According to r²SCAN+U+rVV10 shifted to the HSE06 gap, monoclinic ordered K0.5Na0.5MnCl3 (C2/c) has a n(589 nm) at 23° from the a axis of 1.63, a refractive index n along [010] at λ = 589 nm of 1.64 and an index of refraction at 589 nm for light polarized 31° from the c-axis of 1.65. At the r²SCAN+U shifted to the HSE06 gap level, monoclinic K2UBr4F2 (C2/m) shows an index of refraction at 589 nm for light polarized 44° from the c-axis of 1.65, a n(589 nm) at 34° from the a axis of 1.75 and a refractive index n along [010] at λ = 589 nm of 1.78. At the r²SCAN level, VAg8 (I4/mmm) shows a n at 589 nm of 1.456. According to r²SCAN shifted to the HSE06 gap, rhombohedral Sr2AlRuO6 (R-3m) has an ordinary refractive index at 589 nm of 2.37 and a refractive index nc at 589 nm of 2.58. At the r²SCAN shifted to the HSE06 gap level, Cd2OSe (I-42d) shows an ordinary refractive index at 589 nm of 2.57 and a refractive index nc at 589 nm of 2.39. At the r²SCAN shifted to the HSE06 gap level, Na3RuO4 (C2/m) shows an index of refraction at 589 nm for light polarized 9° from the c-axis of 2.17, a refractive index n along [010] at λ = 589 nm of 2.26 and a refractive index (589 nm, nearly ⊥ bc plane) of 2.29. According to r²SCAN shifted to the HSE06 gap, monoclinic Cu2WO5 (C2/m) has an index of refraction at 589 nm for light polarized 3° from the c-axis of 2.07, a refractive index n along [010] at λ = 589 nm of 2.13 and a refractive index (589 nm, nearly ⊥ bc plane) of 2.14. According to r²SCAN+U shifted to the HSE06 gap, BaFeP2O7 (P21/c) has an index of refraction at 589 nm for light polarized 33° from the c-axis of 1.69, a refractive index n along [010] at λ = 589 nm of 1.69 and a n(589 nm) at 10° from the a axis of 1.70. At the r²SCAN+U shifted to the HSE06 gap level, trigonal SrMoAsO6 (P312) shows an ordinary refractive index at 589 nm of 2.26 and a refractive index nc at 589 nm of 2.02. At the r²SCAN+rVV10 shifted to the HSE06 gap level, monoclinic Tl2PbGeS4 (P21/c) shows an index of refraction at 589 nm for light polarized 36° from the c-axis of 3.04, a refractive index n along [010] at λ = 589 nm of 3.06 and a n(589 nm) at 32° from the a axis of 3.07. At the r²SCAN+U shifted to the HSE06 gap level, Ca2VWO6 (P21/c) shows a refractive index n along [010] at λ = 589 nm of 2.04, a n(589 nm) at 5° from the a axis of 1.97 and a principal refractive index at 589 nm (axis nearly normal to the ab plane) of 3.53. According to r²SCAN shifted to the HSE06 gap, monoclinic Sc2NiPtSb2 (Pm) has a refractive index n along [010] at λ = 589 nm of 4.76, a refractive index nc at 589 nm of 4.76 and a RI (589 nm, ⊥ bc plane) of 4.87. At the r²SCAN+U shifted to the HSE06 gap level, monoclinic Li3Ni3O3F5 (Cm) shows a n(589 nm) at 55° from the a axis of 1.73, an index of refraction at 589 nm for light polarized 21° from the c-axis of 2.23 and a refractive index n along [010] at λ = 589 nm of 2.69. According to r²SCAN+rVV10 shifted to the HSE06 gap, orthorhombic LaBiTe (Pnma) has a real part of the refractive index for E ∥ a at 589 nm of 5.66, a refractive index n along [010] at λ = 589 nm of 4.60 and a refractive index nc at 589 nm of 4.26. According to r²SCAN+rVV10 shifted to the HSE06 gap, monoclinic ZrTeSe4 (P2/m) has a refractive index nc at 589 nm of 4.50, a real part of the refractive index for E ∥ a at 589 nm of 3.71 and a refractive index n along [010] at λ = 589 nm of 5.69. At the r²SCAN+rVV10 shifted to the HSE06 gap level, orthorhombic PmLuSe3 (Cmcm) shows a real part of the refractive index for E ∥ a at 589 nm of 3.25, a refractive index n along [010] at λ = 589 nm of 3.08 and a refractive index nc at 589 nm of 3.02.